{"formula": "PdRhCa₂", "sg": "P4/mmm", "xc": "r²SCAN", "unscreened Drude ħω_p [eV]": 5.37, "lowest unscreened intraband plasma energy over electric-field directions [eV]": 4.85, "lowest plasmon frequency [eV]": 10.18, "−Re(ε)/Im(ε) at a wavelength of 633 nm": 0.86, "total solar absorptance of an opaque surface [%]": 34, "visible light transmittance of a 10 nm film [%]": 42}
{"formula": "TiVAs", "sg": "Pnma", "xc": "r²SCAN", "unscreened Drude ħω_p [eV]": 2.66, "lowest unscreened intraband plasma energy over electric-field directions [eV]": 2.40, "lowest plasmon frequency [eV]": 20.55, "total solar absorptance of an opaque surface [%]": 42, "visible light transmittance of a 10 nm film [%]": 22, "width of the hyperbolic frequency range [eV]": 0.00}
{"formula": "InPdNb₂", "sg": "Pmma", "xc": "r²SCAN", "unscreened Drude ħω_p [eV]": 4.80, "lowest unscreened intraband plasma energy over electric-field directions [eV]": 3.43, "lowest plasmon frequency [eV]": 13.34, "−Re(ε)/Im(ε) at a wavelength of 633 nm": 0.06, "total solar absorptance of an opaque surface [%]": 37, "visible light transmittance of a 10 nm film [%]": 21}
{"formula": "InRhSb", "sg": "F4̄3m", "xc": "r²SCAN", "unscreened Drude ħω_p [eV]": 5.79, "lowest plasmon frequency [eV]": 14.09, "total solar absorptance of an opaque surface [%]": 42, "visible light transmittance of a 10 nm film [%]": 25, "interband ε2 averaged over 800–2500 nm": 17}
{"formula": "SnNi₂LaSb", "sg": "P4/nmm", "xc": "r²SCAN", "unscreened Drude ħω_p [eV]": 3.84, "lowest unscreened intraband plasma energy over electric-field directions [eV]": 2.74, "lowest plasmon frequency [eV]": 14.41, "−Re(ε)/Im(ε) at a wavelength of 633 nm": 0.04, "total solar absorptance of an opaque surface [%]": 46, "visible light transmittance of a 10 nm film [%]": 33}
{"formula": "GaHf₄P", "sg": "I422", "xc": "r²SCAN", "unscreened Drude ħω_p [eV]": 3.29, "lowest unscreened intraband plasma energy over electric-field directions [eV]": 2.71, "lowest plasmon frequency [eV]": 18.62, "total solar absorptance of an opaque surface [%]": 48, "visible light transmittance of a 10 nm film [%]": 28, "width of the hyperbolic frequency range [eV]": 0.00}
{"formula": "Sn₂Al₃AuY₃", "sg": "P6̄2m", "xc": "r²SCAN", "unscreened Drude ħω_p [eV]": 3.53, "lowest unscreened intraband plasma energy over electric-field directions [eV]": 2.85, "lowest plasmon frequency [eV]": 14.22, "total solar absorptance of an opaque surface [%]": 45, "visible light transmittance of a 10 nm film [%]": 20, "width of the hyperbolic frequency range [eV]": 0.00}
{"formula": "SnGaHf₄N₂", "sg": "P6̄m2", "xc": "r²SCAN", "unscreened Drude ħω_p [eV]": 4.87, "lowest unscreened intraband plasma energy over electric-field directions [eV]": 3.36, "lowest plasmon frequency [eV]": 16.52, "total solar absorptance of an opaque surface [%]": 42, "visible light transmittance of a 10 nm film [%]": 21, "width of the hyperbolic frequency range [eV]": 0.00}
{"formula": "LaCoGeSi2", "sg": "I4mm", "xc": "r²SCAN", "unscreened Drude ħω_p [eV]": 3.47, "lowest unscreened intraband plasma energy over electric-field directions [eV]": 3.17, "lowest plasmon frequency [eV]": 15.94, "total solar absorptance of an opaque surface [%]": 44, "visible light transmittance of a 10 nm film [%]": 19, "width of the hyperbolic frequency range [eV]": 0.00}
{"formula": "Ti₈C₄Bi", "sg": "C2/m", "xc": "r²SCAN", "unscreened Drude ħω_p [eV]": 2.63, "lowest unscreened intraband plasma energy over electric-field directions [eV]": 1.90, "lowest plasmon frequency [eV]": 15.94, "total solar absorptance of an opaque surface [%]": 48, "visible light transmittance of a 10 nm film [%]": 33, "width of the hyperbolic frequency range [eV]": 0.00}
{"formula": "Zn₂RhTi", "sg": "F4̄3m", "xc": "r²SCAN", "unscreened Drude ħω_p [eV]": 4.10, "lowest plasmon frequency [eV]": 14.31, "total solar absorptance of an opaque surface [%]": 45, "visible light transmittance of a 10 nm film [%]": 19, "interband ε2 averaged over 800–2500 nm": 18}
{"formula": "Bi₄Zn₂Ca₃", "sg": "C2/m", "xc": "r2SCAN+rVV10", "unscreened Drude ħω_p [eV]": 2.58, "lowest unscreened intraband plasma energy over electric-field directions [eV]": 1.67, "lowest plasmon frequency [eV]": 11.82, "total solar absorptance of an opaque surface [%]": 57, "visible light transmittance of a 10 nm film [%]": 22, "width of the hyperbolic frequency range [eV]": 0.11}
{"formula": "YIrO5", "sg": "C2/c", "xc": "r²SCAN", "unscreened Drude ħω_p [eV]": 1.38, "lowest unscreened intraband plasma energy over electric-field directions [eV]": 1.14, "lowest plasmon frequency [eV]": 8.75, "total solar absorptance of an opaque surface [%]": 70, "visible light transmittance of a 10 nm film [%]": 44, "width of the hyperbolic frequency range [eV]": 0.58}
{"formula": "pyrite-type PdSb₂", "xc": "r²SCAN", "unscreened Drude ħω_p [eV]": 2.92, "lowest plasmon frequency [eV]": 16.43, "−Re(ε)/Im(ε) at a wavelength of 633 nm": 0.00, "total solar absorptance of an opaque surface [%]": 38, "visible light transmittance of a 10 nm film [%]": 13, "interband ε2 averaged over 800–2500 nm": 39}
{"formula": "Rh₃ZrMg₂", "sg": "P3̄m1", "xc": "r²SCAN", "unscreened Drude ħω_p [eV]": 4.57, "lowest unscreened intraband plasma energy over electric-field directions [eV]": 4.30, "lowest plasmon frequency [eV]": 13.71, "−Re(ε)/Im(ε) at a wavelength of 633 nm": 0.12, "total solar absorptance of an opaque surface [%]": 41, "visible light transmittance of a 10 nm film [%]": 26}
{"formula": "In₉Cu₂Ca", "sg": "I4₁/amd", "xc": "r²SCAN", "unscreened Drude ħω_p [eV]": 4.09, "lowest unscreened intraband plasma energy over electric-field directions [eV]": 3.75, "lowest plasmon frequency [eV]": 10.95, "−Re(ε)/Im(ε) at a wavelength of 633 nm": 1.1, "total solar absorptance of an opaque surface [%]": 20, "visible light transmittance of a 10 nm film [%]": 14}
{"formula": "InTi₄C₂Te", "sg": "P6̄m2", "xc": "r²SCAN", "unscreened Drude ħω_p [eV]": 2.91, "lowest unscreened intraband plasma energy over electric-field directions [eV]": 1.64, "lowest plasmon frequency [eV]": 16.49, "total solar absorptance of an opaque surface [%]": 47, "visible light transmittance of a 10 nm film [%]": 29, "width of the hyperbolic frequency range [eV]": 0.00}
{"formula": "Cr₃YRa₂O₈", "sg": "P4/mmm", "xc": "r2SCAN+U", "unscreened Drude ħω_p [eV]": 1.12, "lowest unscreened intraband plasma energy over electric-field directions [eV]": 0.52, "lowest plasmon frequency [eV]": 0.53, "interband transition threshold [eV]": 1.16, "width of the transparency window above the plasmon [eV]": 0.63, "total solar absorptance of an opaque surface [%]": 83}
{"formula": "Sc2Zn2Ge3", "sg": "C2/m", "xc": "r²SCAN", "unscreened Drude ħω_p [eV]": 3.03, "lowest unscreened intraband plasma energy over electric-field directions [eV]": 2.33, "lowest plasmon frequency [eV]": 15.68, "total solar absorptance of an opaque surface [%]": 47, "visible light transmittance of a 10 nm film [%]": 24, "width of the hyperbolic frequency range [eV]": 0.00}
{"formula": "AuMg₃Sr", "sg": "P2₁/m", "xc": "r²SCAN", "unscreened Drude ħω_p [eV]": 4.37, "lowest unscreened intraband plasma energy over electric-field directions [eV]": 3.87, "lowest plasmon frequency [eV]": 9.27, "−Re(ε)/Im(ε) at a wavelength of 633 nm": 1.1, "total solar absorptance of an opaque surface [%]": 25, "visible light transmittance of a 10 nm film [%]": 32}
{"formula": "Cu₂La₃", "sg": "P4/mbm", "xc": "r²SCAN", "unscreened Drude ħω_p [eV]": 3.03, "lowest unscreened intraband plasma energy over electric-field directions [eV]": 2.88, "lowest plasmon frequency [eV]": 10.93, "−Re(ε)/Im(ε) at a wavelength of 633 nm": 0.84, "total solar absorptance of an opaque surface [%]": 31, "visible light transmittance of a 10 nm film [%]": 32}
{"formula": "La2Pd3PtAl2", "sg": "P3m1", "xc": "r²SCAN", "unscreened Drude ħω_p [eV]": 4.52, "lowest unscreened intraband plasma energy over electric-field directions [eV]": 3.52, "lowest plasmon frequency [eV]": 12.17, "−Re(ε)/Im(ε) at a wavelength of 633 nm": 0.33, "total solar absorptance of an opaque surface [%]": 40, "visible light transmittance of a 10 nm film [%]": 45}
{"formula": "ZnAuTa₄C₂", "sg": "P6̄m2", "xc": "r²SCAN", "unscreened Drude ħω_p [eV]": 3.75, "lowest unscreened intraband plasma energy over electric-field directions [eV]": 3.54, "lowest plasmon frequency [eV]": 19.34, "total solar absorptance of an opaque surface [%]": 45, "visible light transmittance of a 10 nm film [%]": 25, "width of the hyperbolic frequency range [eV]": 0.00}
{"formula": "ZnMg₁₄Si", "sg": "P6̄m2", "xc": "r²SCAN", "unscreened Drude ħω_p [eV]": 5.07, "lowest unscreened intraband plasma energy over electric-field directions [eV]": 4.85, "lowest plasmon frequency [eV]": 11.52, "−Re(ε)/Im(ε) at a wavelength of 633 nm": 2.0, "total solar absorptance of an opaque surface [%]": 14, "visible light transmittance of a 10 nm film [%]": 18}
{"formula": "In₃Pt₂Ca₂", "sg": "C2/m", "xc": "r²SCAN", "unscreened Drude ħω_p [eV]": 4.38, "lowest unscreened intraband plasma energy over electric-field directions [eV]": 3.61, "lowest plasmon frequency [eV]": 11.53, "−Re(ε)/Im(ε) at a wavelength of 633 nm": 0.39, "total solar absorptance of an opaque surface [%]": 39, "visible light transmittance of a 10 nm film [%]": 30}
{"formula": "In₃Ag₂RhY₃", "sg": "P6̄2m", "xc": "r²SCAN", "unscreened Drude ħω_p [eV]": 3.54, "lowest unscreened intraband plasma energy over electric-field directions [eV]": 2.75, "lowest plasmon frequency [eV]": 12.34, "total solar absorptance of an opaque surface [%]": 46, "visible light transmittance of a 10 nm film [%]": 27, "width of the hyperbolic frequency range [eV]": 0.00}
{"formula": "Ca3Ir2As3", "sg": "Cmcm", "xc": "r²SCAN", "unscreened Drude ħω_p [eV]": 3.26, "lowest unscreened intraband plasma energy over electric-field directions [eV]": 1.93, "lowest plasmon frequency [eV]": 15.98, "total solar absorptance of an opaque surface [%]": 52, "visible light transmittance of a 10 nm film [%]": 39, "width of the hyperbolic frequency range [eV]": 0.00}
{"formula": "Rh5PtZn6", "sg": "Cmmm", "xc": "r²SCAN", "unscreened Drude ħω_p [eV]": 6.36, "lowest unscreened intraband plasma energy over electric-field directions [eV]": 6.20, "lowest plasmon frequency [eV]": 19.24, "−Re(ε)/Im(ε) at a wavelength of 633 nm": 0.08, "total solar absorptance of an opaque surface [%]": 36, "visible light transmittance of a 10 nm film [%]": 29}
{"formula": "Ti6InGa", "sg": "P-6m2", "xc": "r²SCAN", "unscreened Drude ħω_p [eV]": 1.86, "lowest unscreened intraband plasma energy over electric-field directions [eV]": 1.73, "lowest plasmon frequency [eV]": 14.74, "total solar absorptance of an opaque surface [%]": 42, "visible light transmittance of a 10 nm film [%]": 23, "width of the hyperbolic frequency range [eV]": 0.00}
{"formula": "Rh2CrAl", "sg": "P4/mmm", "xc": "r²SCAN", "unscreened Drude ħω_p [eV]": 3.30, "lowest unscreened intraband plasma energy over electric-field directions [eV]": 3.23, "lowest plasmon frequency [eV]": 17.43, "total solar absorptance of an opaque surface [%]": 43, "visible light transmittance of a 10 nm film [%]": 22, "width of the hyperbolic frequency range [eV]": 0.00}
{"formula": "ordered YCu₂Ge₀.₅Si₁.₅", "sg": "P4̄m2", "xc": "r²SCAN", "unscreened Drude ħω_p [eV]": 4.96, "lowest unscreened intraband plasma energy over electric-field directions [eV]": 4.54, "lowest plasmon frequency [eV]": 15.96, "total solar absorptance of an opaque surface [%]": 42, "visible light transmittance of a 10 nm film [%]": 23, "width of the hyperbolic frequency range [eV]": 0.00}
{"formula": "PdIrSi", "sg": "Pnma", "xc": "r²SCAN", "unscreened Drude ħω_p [eV]": 3.93, "lowest unscreened intraband plasma energy over electric-field directions [eV]": 2.80, "lowest plasmon frequency [eV]": 22.53, "total solar absorptance of an opaque surface [%]": 44, "visible light transmittance of a 10 nm film [%]": 25, "width of the hyperbolic frequency range [eV]": 0.00}